DFT results

crystal & space group & system & method & remark & result \\
\hline
orthorhombic scandium(III) sulfide (Sc$_2$S$_3$) & Fddd & Ni-on-Sc substitution (site 2 of 2), site fraction 1/16 & hybrid DFT (HSE06) & - & substitution energy 5.5 eV \\
AlAs$_{1-x}$P$_x$ (x = 0.6875)/GaAs$_{1-x}$P$_x$ (x = 0.5625), (110) orientation, at the in-plane lattice constant of GaAs$_{0.4375}$P$_{0.5625}$ & - & - & HSE06+SOC & - & electron barrier from the first layer into the second 0.576 eV; hole barrier from the first layer into the second -0.646 eV; calculated first layer's gap 2.100 eV; calculated second layer's gap 2.029 eV \\
tetragonal CrSb$_2$O$_6$ & P4$_2$/mnm & - & DFT (r2SCAN) & - & density of states within about 0.4 eV of the Fermi level 0.206 states/eV per atom; spin polarisation near the Fermi level -3.65 %; largest spin moment on one atom 2.917 μB \\
tetragonal Hg$_3$BeS$_4$ & I-42m & - & DFT (r2SCAN) & - & net magnetic moment 0.0 μB/atom \\
rhombohedral Th$_2$ScP$_2$ON & R3m & - & hybrid DFT (HSE06) & - & bulk modulus in HSE06 130 GPa; shear modulus in HSE06 76 GPa; Young's modulus in HSE06 191 GPa \\
trigonal TlGeP & P3m1 & - & DFT (PBEsol) & - & volume 26 Å³/atom \\
DyPS₄ & I4₁/acd & nitrogen at the sulfur position, Wyckoff position 32g (0.07, 0.0, 0.84), chemical potential limit giving the lowest defect formation energy & r2SCAN with HSE06 band edges & - & formation energy with Fermi level in mid gap 1.50 eV \\
monoclinic Na$_3$Pb$_2$NpS$_6$ & C2/m & - & DFT (r2SCAN) & - & net magnetic moment 0.0 μB/atom \\
monoclinic RhTeS$_2$ & C2/m & +1.6% biaxial strain parallel to (001) & PET-OMat-S (machine-learned potential) & without LO-TO splitting & highest zone-center phonon frequency 330 cm-1 \\
tetragonal gallium niobate (GaNbO$_4$) & I4$_1$md & - & r2SCAN+U & - & bulk modulus 222 GPa \\
trigonal Ca$_3$Cu$_2$Zn$_2$As$_4$ & P-3m1 & C-on-As substitution, 2d site at (1/3, 2/3, 0.39) & r2SCAN with HSE06 band edges & - & transition level above valence band (0/-1) 0.01 eV; transition level below conduction band (0/-1) 0.66 eV \\
orthorhombic Pd$_6$In$_3$HfGa$_2$ & Cmmm & - & DFT-LDA & - & density of states within about 0.4 eV of the Fermi level 0.355 states/eV per atom \\
monoclinic CaGe$_4$O$_9$ & C2 & - & r2SCAN with HSE06 band edges & - & p type limit above valence band 2.43 eV; n type limit below conduction band 0.44 eV \\
cubic HoCr$_2$Al$_{20}$ & Fd-3m & - & DFT (r2SCAN) & - & electrons per atom (filled shells, Ho 5d) 2.6; band centre from the Fermi level (filled shells, Ho 5d) -3.06 eV; electrons per atom (filled shells, Cr 3d) 5.6; band centre from the Fermi level (filled shells, Cr 3d) -2.26 eV; electrons per atom (filled shells, Al 3p) 2.1; band centre from the Fermi level (filled shells, Al 3p) -4.44 eV \\
CuMnGaO4 & P4122 & - & r2SCAN+U & - & net magnetic moment 0.4 μB/atom \\
ZnPdF6 & R-3 & Tb on Pd's site & r2SCAN with HSE06 band edges & further charges may be stable; 4f levels left out & transition level above valence band (0/-1) 1.13 eV; transition level below conduction band (0/-1) 2.74 eV \\
tetragonal Sc$_2$MgRh$_4$Ga & P4/mmm & - & DFT (r2SCAN) & - & mean interband ε2 from 800 to 2500 nm 38 \\
tetragonal magnesium indium telluride (MgIn$_2$Te$_4$) & I-4 & - & r2SCAN+rVV10 & - & mean phonon frequency (Mg) 225 cm-1; mean phonon frequency (In) 116 cm-1; mean phonon frequency (Te) 99 cm-1 \\
FeAs2 & Pnnm & - & r2SCAN shifted to the HSE06 gap & - & refractive index at 589 nm (along a) 4.83; refractive index at 589 nm (along b) 5.48; refractive index at 589 nm (along c) 4.55 \\
AgCu4NiSn2 & Pmm2 & - & DFT (r2SCAN) & - & density of states within about 0.2 eV of the Fermi level 0.347 states/eV per atom \\
tetragonal CaAuRuSi$_2$ & I-4m2 & - & hybrid DFT (HSE06) & - & lowest optical phonon at the zone centre (negative if imaginary) 118.1 cm⁻¹ \\
orthorhombic Sr$_2$MnAs$_2$ & Ibam & - & r2SCAN+rVV10 & - & rms displacement along one axis at 0 K (Sr) 0.045 Å; rms displacement along one axis at 0 K (Mn) 0.046 Å; rms displacement along one axis at 0 K (As) 0.044 Å \\
orthorhombic LiAc$_2$HS$_3$ & Immm & - & r2SCAN shifted to the HSE06 gap & - & calculated onset above band gap 1.00 eV; onset of direct absorption at 10 per μm 3.89 eV; direct absorption at 589 nm 0.00 per μm; efficiency of an ideal solar cell 0.5 μm thick by direct absorption 2.9 % \\
tetragonal barium orthotellurate (Ba$_3$TeO$_6$) & I4$_1$/a & temperature: 300 & r2SCAN+rVV10 & - & lattice thermal conductivity in its best direction at 300 K by the Boltzmann equation in r2SCAN 1.00 W/(m K); mean lattice thermal conductivity with one isotope of each element at 300 K by the Boltzmann equation in r2SCAN 0.94 W/(m K); share of the heat-carrying phonons' scattering that is by four-phonon collisions at 300 K by the Boltzmann equation in r2SCAN 13.2 %; free path beyond which half of the heat is carried at 300 K by the Boltzmann equation in r2SCAN 18.3 nm; lattice thermal conductivity along a at 300 K by the Boltzmann equation in r2SCAN 1.00 W/(m K); lattice thermal conductivity along b at 300 K by the Boltzmann equation in r2SCAN 1.00 W/(m K) \\
MgCrO3 & Pnma & - & hybrid DFT (HSE06) & - & calculated least direct gap 1.82 eV \\
monoclinic NiBSe$_3$ & C2/m & - & r2SCAN+rVV10 & - & calculated least direct gap 0.24 eV \\
tetragonal VSn$_4$ & I-42m & - & DFT-LDA & - & net magnetic moment 0.0 μB/atom \\
tetragonal Sc$_2$MgIr$_4$In & P4/mmm & - & DFT (r2SCAN) & - & field gradient Vzz (Mg) 0.03 ×10²¹ V/m²; field gradient Vzz (In) 0.69 ×10²¹ V/m²; field gradient's asymmetry (In) 0.00; quadrupole coupling size (In) 13.0 MHz; highest NQR line (In) 2.16 MHz \\
Pnma Ni$_2$Ge (101)/R3m InGaZnO$_4$ (11-20) interface & - & - & r2SCAN+rVV10 & - & shortest distance across 1.92 Å; interface dipole 0.53 eV \\
trigonal MgBe$_2$Sb$_2$ & P-3m1 & - & DFT (r2SCAN) & - & density 4.674 g/cm³; mean distance to the nearest neighbour 2.603 Å; lattice constant a 4.099 Å; lattice constant c 6.981 Å; mean distance from the Sb site to its 4 nearest neighbours 2.515 Å \\
monoclinic Sr$_2$Ge$_4$Te$_5$S & C2/m & - & DFT (r2SCAN) & - & lowest optical phonon at the zone centre (negative if imaginary) -132.5 cm⁻¹ \\
P6$_3$/mmc Lu (0001)/P2$_1$/c ZrO$_2$ (110) interface & - & - & r2SCAN+rVV10 & - & shortest distance across 2.10 Å; interface dipole 1.27 eV \\